First-principles data

[r2SCAN meta-GGA] SrCu₂Au₃ intermetallic (P6/mmm): nearest neighbours (Cu–Au) = 2.63 Å, nearest neighbours (Sr–Cu) = 3.27 Å